DFT results

In2Al2AsBi3 (space group P3m1) | DFT-r2SCAN | wavenumber of the lowest-lying optical phonon at the Brillouin zone centre (negative if imaginary): 23.45 cm-1 | direction-averaged lattice contribution to the thermal conductivity at 300 K: 5.475 W/m·K | lattice thermal conductivity perpendicular to the c axis at 300 K: 6.217 W/m·K | κ_L,c(300 K): 3.989 W/m·K | mean phonon thermal conductivity κ_ph at 300 K, excluding phonon-isotope scattering: 5.476 W/m·K
Ir7Zn (space group Fm-3m, #225) | DFT-PBEsol | wavenumber of the lowest-lying optical phonon at the Brillouin zone centre (negative if imaginary): 94.30 cm-1 | electron-phonon coupling constant λ: 0.487 | mean free path l_e of conduction electrons at 300 K: 5.970 nm
Ti2Mo2Ru (space group I4/mmm, #139) | DFT-PBEsol | wavenumber of the lowest-lying optical phonon at the Brillouin zone centre (negative if imaginary): 126.4 cm-1 | phonon-limited in-plane resistivity ρ_ab at 300 K: 4.797 μΩ·cm | phonon-induced electrical resistivity in the c direction at 300 K: 15.17 μΩ·cm | electron-phonon coupling constant λ: 0.181 | mean free path l_e of conduction electrons at 300 K: 17.66 nm
BeCdHgSe3 (space group P3m1, #156) | DFT-PBEsol | wavenumber of the lowest-lying optical phonon at the Brillouin zone centre (negative if imaginary): 24.30 cm-1 | lattice thermal conductivity perpendicular to the c axis at 300 K: 1.270 W/m·K
VAl2W3 (space group P4/mmm, #123) | MACE-MPA-0 (machine-learned potential) | wavenumber of the lowest-lying optical phonon at the Brillouin zone centre (negative if imaginary): 78.92 cm-1
ZnSiBi2 (space group I-42d) | DFT-HSE06 | wavenumber of the lowest-lying optical phonon at the Brillouin zone centre (negative if imaginary): 35.47 cm-1
SrNi2Si (space group Pmmn) | DFT-r2SCAN | wavenumber of the lowest-lying optical phonon at the Brillouin zone centre (negative if imaginary): 68.87 cm-1
HgPtCl6 (space group C2/m, #12), -3% uniaxial strain parallel to [001] | MACE-MPA-0+D3(BJ) (machine-learned potential) | wavenumber of the lowest-lying optical phonon at the Brillouin zone centre (negative if imaginary): 29.29 cm-1
TlBiCl6 (space group P312, #149), cell parameters taken from InBiCl6 | SevenNet-0+D3(BJ) (machine-learned potential) | wavenumber of the lowest-lying optical phonon at the Brillouin zone centre (negative if imaginary): 30.62 cm-1
CaTlSbBr2Cl4 (space group C2, #5), +3% uniaxial strain parallel to [001] | DFT-r2SCAN | wavenumber of the lowest-lying optical phonon at the Brillouin zone centre (negative if imaginary): 26.96 cm-1 | average ε_∞: 3.469 | long-wavelength refractive index n_∞ averaged over polarisation directions: 1.862
Ca8SnGeP2 (space group I4/mmm, #139), at a pressure of 3 GPa | DFT-HSE06 | wavenumber of the lowest-lying optical phonon at the Brillouin zone centre (negative if imaginary): 76.56 cm-1
Ba2InAl3 (space group Cm, #8) | DFT-PBEsol | wavenumber of the lowest-lying optical phonon at the Brillouin zone centre (negative if imaginary): 69.83 cm-1
BaCa3Zn4Ge4 (space group C2/m, #12), -1.6% uniaxial strain parallel to [001] | PET-OMAD-S (machine-learned potential) | wavenumber of the lowest-lying optical phonon at the Brillouin zone centre (negative if imaginary): 53.67 cm-1
Y3RhZn2 (space group P4/mmm) | DFT-HSE06 | wavenumber of the lowest-lying optical phonon at the Brillouin zone centre (negative if imaginary): 64.50 cm-1
Rb3ScBr6 (space group R-3) | DFT-r2SCAN | wavenumber of the lowest-lying optical phonon at the Brillouin zone centre (negative if imaginary): 33.60 cm-1 | average ε_∞: 2.736 | long-wavelength refractive index n_∞ averaged over polarisation directions: 1.654 | refractive index difference n_e − n_o: 0.017
NS2 (space group Im-3, #204) | rVV10 | wavenumber of the lowest-lying optical phonon at the Brillouin zone centre (negative if imaginary): 31.06 cm-1
CrCu3As2 (space group P-4m2, #115) | DFT-HSE06 | wavenumber of the lowest-lying optical phonon at the Brillouin zone centre (negative if imaginary): 48.61 cm-1
NbPt3 (space group Pm-3m, #221), +1% biaxial strain parallel to (001), zero out-of-plane strain | DFT-r2SCAN | wavenumber of the lowest-lying optical phonon at the Brillouin zone centre (negative if imaginary): 92.09 cm-1
L12 TiIr3 (space group Pm-3m, #221), +2% (001) biaxial strain | DFT-r2SCAN | wavenumber of the lowest-lying optical phonon at the Brillouin zone centre (negative if imaginary): 119.8 cm-1
Cs2LiAlCl6 (space group P-3m1) | DFT-PBEsol | wavenumber of the lowest-lying optical phonon at the Brillouin zone centre (negative if imaginary): 37.95 cm-1 | average ε_∞: 2.895 | long-wavelength refractive index n_∞ averaged over polarisation directions: 1.702 | refractive index difference n_e − n_o: -0.001
RbHg2InSe4 (space group I222, #23) | DFT-r2SCAN | wavenumber of the lowest-lying optical phonon at the Brillouin zone centre (negative if imaginary): 30.84 cm-1 | average ε_∞: 5.525 | long-wavelength refractive index n_∞ averaged over polarisation directions: 2.351
kesterite Cu2ZnGeS4 (space group I-4), +2% biaxial strain in the (100) plane | DFT-HSE06 | wavenumber of the lowest-lying optical phonon at the Brillouin zone centre (negative if imaginary): 77.27 cm-1
TiAs (space group P-6m2, #187) | DFT-r2SCAN | wavenumber of the lowest-lying optical phonon at the Brillouin zone centre (negative if imaginary): 252.0 cm-1
ZrCoNiSi2 (space group I-4m2, #119), +2% uniaxial strain parallel to [001] | PET-OMat-S (machine-learned potential) | wavenumber of the lowest-lying optical phonon at the Brillouin zone centre (negative if imaginary): 159.8 cm-1
LaRhTe (space group F-43m, #216) | PET-OMAD-S (machine-learned potential) | wavenumber of the lowest-lying optical phonon at the Brillouin zone centre (negative if imaginary): 85.06 cm-1
PtAg5 (space group P-62m, #189) | DFT-PBEsol | wavenumber of the lowest-lying optical phonon at the Brillouin zone centre (negative if imaginary): 70.67 cm-1 | phonon-limited in-plane resistivity ρ_ab at 300 K: 2.594 μΩ·cm | phonon-induced electrical resistivity in the c direction at 300 K: 2.980 μΩ·cm | electron-phonon coupling constant λ: 0.116 | mean free path l_e of conduction electrons at 300 K: 40.18 nm
YIn2Ga2P5 (space group Immm, #71) | MACE-MPA-0 (machine-learned potential) | wavenumber of the lowest-lying optical phonon at the Brillouin zone centre (negative if imaginary): -129.0 cm-1
RbK2InCl4 (space group P2/m, #10) | PET-OMat-S (machine-learned potential) | wavenumber of the lowest-lying optical phonon at the Brillouin zone centre (negative if imaginary): 25.58 cm-1
ThOsH6 (space group R-3m, #166), at a pressure of 4 GPa | PBEsol0 | wavenumber of the lowest-lying optical phonon at the Brillouin zone centre (negative if imaginary): 77.90 cm-1
ScIn3AlN5 (space group Imm2, #44) | MACE-MPA-0 (machine-learned potential) | wavenumber of the lowest-lying optical phonon at the Brillouin zone centre (negative if imaginary): 79.08 cm-1
Cd2Hg3S3Se2 (space group Imm2, #44) | PET-OMAD-S (machine-learned potential) | wavenumber of the lowest-lying optical phonon at the Brillouin zone centre (negative if imaginary): 20.54 cm-1
NbS2 (space group R-3m, #166), -1.5% biaxial strain parallel to (0001), zero out-of-plane strain | rVV10 | wavenumber of the lowest-lying optical phonon at the Brillouin zone centre (negative if imaginary): 210.3 cm-1